Computed values

cubic Rb2ZnHgF6 (space group Fm-3m) was studied in HSE12, where its average volume per atom equals 16 Å^3/atom.
Within DFT-PBEsol, monoclinic V3Nb7 (space group C2/m) is found to have an average volume per atom of 16 Å^3/atom.
orthorhombic copper germanium telluride (space group Imm2) (-2.25% [001] uniaxial strain) was studied in r2SCAN+SOC, where its average volume per atom equals 27 Å^3/atom.
Within DFT-r2SCAN, orthorhombic V2Ru3Rh3 (space group Pmmm) is found to have an average volume per atom of 13 Å^3/atom.
orthorhombic K2MgH3F (space group Immm) (-1% (001) biaxial strain) was studied in r2SCAN+D3(BJ), where its average volume per atom equals 15 Å^3/atom.
cubic strontium copper titanate (space group Im-3) was studied in r2SCAN+U, where its average volume per atom equals 10 Å^3/atom.
BaSr3O3 (space group Imm2) (-1% biaxial strain in the (001) plane) was studied in MACE-MPA-0 (machine-learned potential), where its average volume per atom equals 29 Å^3/atom.
Within MACE-MPA-0 (machine-learned potential), orthorhombic Nb3WMo3 (space group Fmm2) (-2.25% [010] uniaxial strain) is found to have an average volume per atom of 17 Å^3/atom.